DFT results

1. manganese titanium oxide (MnTi₂O₅) in Cmcm: r2SCAN+U magnetic moment per formula unit 0.00 μB
2. CaNi₄O₆S₂ in P-3m1: GGA-PBEsol (remark: doubtful; another spin order may be lower) magnetic moment per formula unit 1.91 μB